Simulation summary

triclinic Cu2PO4 in No. 2 was studied in hybrid DFT (HSE06), where its theoretical Eg^dir equals 1.07 eV.

Within r²SCAN + spin-orbit coupling, n-type conduction in trigonal ZnMg2P2 in No. 156 is found to have a Seebeck coefficient S at T = 600 K and doping concentration 1e+18 cm⁻³ of -590 μV/K, a Seebeck coefficient S at T = 600 K and doping concentration 1e+19 cm⁻³ of -392 μV/K, a Seebeck coefficient S at T = 600 K and doping concentration 1e+20 cm⁻³ of -206 μV/K and a Seebeck coefficient S at T = 600 K and doping concentration 1e+21 cm⁻³ of -81 μV/K.

Within DFT (PBEsol), monoclinic AlGaK2O4 in No. 10 is found to have a lowest zone-center optical phonon frequency (negative if imaginary) of 128.1 cm-1, a one-third of the trace of the high-frequency dielectric tensor of 3.529 and a directionally averaged long-wavelength refractive index of 1.879.

AcPaS4 in P4/mmm was studied in r²SCAN+rVV10, where its root-mean-square displacement of Ac along one axis at 298 K equals 0.091 Å, its root-mean-square displacement of Pa along one axis at 298 K equals 0.082 Å and its root-mean-square displacement of S along one axis at 298 K equals 0.098 Å.

Within DFT (r2SCAN), cubic ZnCuPtRh in No. 216 is found to have a reflection dip wavelength λ_dip of 480 nm and a reflectance at the dip of 53 %.

monoclinic Zn3Mn4Nb2C3 in No. 15 was studied in DFT (r2SCAN), where its mean atomic volume equals 12.0 Å3/atom.

C5H4ClN2O2Rh in P21/c was studied in r²SCAN+rVV10, where its main component Vzz of the EFG tensor at Rh equals -4.00 ×10²¹ V/m², its electric field gradient asymmetry η at the rhodium nucleus equals 0.91, its main component Vzz of the EFG tensor at Cl equals 13.9 ×10²¹ V/m², its electric field gradient asymmetry η at the chlorine nucleus equals 0.12, its magnitude of the Cl quadrupole coupling constant equals 27.5 MHz and its Cl NQR frequency ν_NQR (highest line) equals 13.8 MHz.

Within DFT (r2SCAN), trigonal Zn6RhY2 in No. 164 is found to have a resistivity–mean free path product along the worst axis of 16.2 ×10⁻¹⁶ Ω m².